Crystal; Symmetry; System; Method; Remark; Result
orthorhombic AgMgInSe3; C2221; bands: hse06, direction: fastest, kelvin: 300, field: 100, length: 50, screening: 0.06; ensemble Monte Carlo (on r²SCAN's valleys corrected by HSE06, with an input set by hand); with an input chosen by hand; "maximum electron drift velocity 1.74 10⁷ cm/s; field required for 90% of maximum electron velocity 31 kV/cm; electron v_avg from x = 0 to 50 nm under an applied field of 100 kV/cm 2.80 10⁷ cm/s; Monte Carlo electron mobility along the field 620 cm2/V·s"
tetragonal Li2Cd5SiTe8; I-4m2; bands: hse06, direction: fastest, kelvin: 300, field: 100, length: 50; ensemble Monte Carlo (on r²SCAN's valleys corrected by HSE06); -; "maximum electron drift velocity 0.84 10⁷ cm/s; field required for 90% of maximum electron velocity 31 kV/cm; relative decrease in electron velocity between the peak-velocity field and twice that field 16 %; electron drift velocity under an applied field of 100 kV/cm 0.69 10⁷ cm/s; average energy per electron in an electric field of 100 kV/cm 0.320 eV; electron v_avg from x = 0 to 50 nm under an applied field of 100 kV/cm 1.18 10⁷ cm/s"
monoclinic AgCdGaTe3; Cc; bands: hse06, direction: fastest, kelvin: 300, field: 100, length: 50; ensemble Monte Carlo (on r²SCAN's valleys corrected by HSE06); -; "maximum electron drift velocity 1.41 10⁷ cm/s; relative decrease in electron velocity between the peak-velocity field and twice that field 34 %; electron drift velocity under an applied field of 100 kV/cm 0.40 10⁷ cm/s; electron v_avg from x = 0 to 50 nm under an applied field of 100 kV/cm 4.46 10⁷ cm/s"
Ga2TeSe2; Cc; bands: hse06, direction: fastest, kelvin: 300, field: 100, length: 50; ensemble Monte Carlo (on r²SCAN's valleys corrected by HSE06); -; "maximum electron drift velocity 0.99 10⁷ cm/s; field required for 90% of maximum electron velocity 15 kV/cm; relative decrease in electron velocity between the peak-velocity field and twice that field 12 %; electron drift velocity under an applied field of 100 kV/cm 0.71 10⁷ cm/s; average energy per electron in an electric field of 100 kV/cm 0.415 eV; electron v_avg from x = 0 to 50 nm under an applied field of 100 kV/cm 1.87 10⁷ cm/s"